[WC] YScO3 (space group P3m1, no. 156): conventional cell volume (Z = 1) = 60.18 Å³